First-principles data

| compound | symmetry | system | theory | remark | result | lab value |
|---|---|---|---|---|---|---|
| CS2 | Pbcn | at 2 GPa | HSE06+D3 | - | length of lattice vector a 5.611 Å; cell parameter along the b axis 7.290 Å; c-axis lattice parameter 6.799 Å; crystallographic density Dx 1.818 g/cc; average nearest-neighbour interatomic distance 1.539 Å; average distance from the S site to its first coordination shell 1.539 Å | CS2 (phase not stated) at ambient pressure: density = 1.5539 g/cm³ (157.5 K) |
| La4Pd12Au | Im-3m | - | r2SCAN | - | number of 5d electrons per gold atom in filled states 9.6; band center ε_5d − EF of occupied Au states -4.56 eV | - |
| YNiB4 | Pbam | - | r2SCAN | - | color coordinate L* 68; CIELAB a* 4; b* value -1; C* 4 | - |
| alpha-Sr3(PO4)2 | R-3m | S on O's site, site 6c at 0 0 0.33 | r2SCAN with HSE06 band edges | - | ZPL energy for electron capture by the +2 charge state 5.75 eV; reorganization energy for electron capture by the q = +2 defect 3.04 eV; mean energy of the phonons coupled to electron capture by a center of charge +2 64 meV; lower limit on the Huang–Rhys factor for electron capture by a center of charge +2 47.3; classical electron capture barrier for charge state +2 0.60 eV; vertical emission energy for radiative electron capture by the +2 state 2.71 eV | - |
| Co3Pt | Pm-3m | u: 4.0, double counting: fixed, bands: r2scan, kelvin: 600 | r2SCAN+DMFT at 600 K with U = 4 eV and a fixed double counting | - | DMFT magnetic-ion character of the band-edge states (lesser of the two edge values, 0 if there is no gap or a broad band defines it) 0.00 % | - |
| Zr5Zn4Si4 | I4/m | - | r2SCAN | - | reflectance at 450 nm 52 %; reflectance at 550 nm 49 %; reflectance at 633 nm 50 %; reflectance at 650 nm 50 % | - |
| HfMn6Ge6 | P6/mmm | - | r2SCAN | - | square root of the c-axis mean-square displacement (MSD) of Hf at 298 K 0.068 Å; root mean square atomic displacement (Hf, ⊥ c, 298 K) 0.070 Å; square root of the c-axis mean-square displacement (MSD) of Mn at 298 K 0.063 Å; root mean square atomic displacement (Mn, ⊥ c, 298 K) 0.060 Å; square root of the c-axis mean-square displacement (MSD) of Ge at 298 K 0.060 Å; root mean square atomic displacement (Ge, ⊥ c, 298 K) 0.075 Å | - |
| Sr2InSn2 | C2/m | - | r2SCAN | - | stiffness coefficient c46 -8.7 GPa | - |
| FeVSbO6 | P42nm | - | r2SCAN+U and HSE06 | - | maximum thickness-shear electromechanical coupling coefficient k² 0.0 %; maximum effective transverse piezoelectric coefficient e31,f 0.08 C m⁻²; max. energy harvesting FoM 0.02 GPa | - |
| CaB2O(OH)6·2H2O | P-1 | - | r2SCAN+rVV10 | - | formation energy -1.69 eV/atom | - |
| K4Al3Si3O12 | P-43n | - | r2SCAN | - | E_coh 5.71 eV/atom; crystallographic density Dx 2.14 g/cc | - |
| MgHg2Te3 | Cmc21 | - | PET-OMAD-S (machine-learned potential) | - | bulk modulus 38 GPa | - |
| RbCuMnSe2 | I-4m2 | - | r2SCAN | - | electron effective mass 0.31 mₑ | - |
| Ca3Ag4Ge4 | Immm | - | r2SCAN | - | bare intraband plasma frequency ħω_p 3.76 eV; unscreened plasma energy (minimum over polarisation directions) 3.26 eV; lowest plasmon energy 12.67 eV; percentage of solar radiation absorbed by an opaque slab 49 %; daylight transmittance of a 10 nm film 44 %; hyperbolic bandwidth 0.00 eV | - |
| Co2PtNi3 | R-3m | - | PBEsol | - | density of states within about 0.4 eV of the Fermi energy 1.255 states/eV per atom; spin polarization ratio near the Fermi energy -60.58 %; maximum atom-resolved spin moment 1.801 μB | - |
| Y5SnGe2 | I4/mcm | - | r2SCAN | - | number of 4d electrons per yttrium atom in filled states 2.0; band center ε_4d − EF of occupied Y states -1.88 eV; number of 5s electrons per tin atom in filled states 1.4; band center ε_5s − EF of occupied Sn states -7.58 eV; number of 5p electrons per tin atom in filled states 3.3; band center ε_5p − EF of occupied Sn states -2.18 eV | - |
| Ca6SO2F6 | P-31m | - | rVV10 | doubtful | reciprocal of the direction-averaged inverse hole effective mass 1.808 mₑ | - |
| ZnInGaO4 | R3m | - | Boltzmann equation in r2SCAN | - | proportion of κL due to wave-like phonon tunnelling at 300 K (Boltzmann equation, r2SCAN) 1.00 %; highest-to-lowest directional ratio of lattice thermal conductivity κl at 300 K obtained by solving the BTE with r2SCAN force constants 1.51; minimum principal component of κph(300 K) from the BTE at the r²SCAN level 16.74 W m⁻¹ K⁻¹; mean phonon Γ/ω at 300 K (r2SCAN BTE) 1.40 %; direction-averaged lattice contribution to the thermal conductivity at 300 K from Boltzmann transport theory at the r2SCAN level 22.46 W m⁻¹ K⁻¹ | - |
| CuCdAlS3 | Cm | - | r2SCAN | - | electron effective mass 0.22 mₑ | - |
| PdC10N2H8Cl4 | P-1 | - | r2SCAN+rVV10 | - | conduction-band density-of-states effective mass 7.4 mₑ; effective density of states at the conduction band edge at 300 K 5.1e+20 cm⁻³; gap to the next-higher conduction band 0.20 eV; mh* 4.5 mₑ; hole density-of-states effective mass 5.9 mₑ; VB effective density of states at 300 K 3.6e+20 cm⁻³ | - |
| BaSr2TeSeS | P1 | 2 + 2 superlattice | vdW-DF-cx | doubtful: it includes the strain energy of another functional's geometry | formation energy -2.18 eV/atom | - |
| Ce3YS4 | Pm-3m | - | r2SCAN | - | computed electronic band gap 0.00 eV | - |
| Pb3ZrTi2O9 | Cm | - | r2SCAN | - | formation energy relative to the convex hull 20 meV/atom; E_coh 5.86 eV/atom; crystallographic density Dx 7.83 g/cc; heat of formation with spin-orbit effects included -2.526 eV/atom | - |
| amorphous La2O3 | - | Y on La's site, mean over sites | HSE06 | this method missed its lab check; a learned potential made the glass | vertical charge transition level above the VBM, charge +1 to 0 2.38 eV; Ec − E_vert(+1→0) 2.40 eV | - |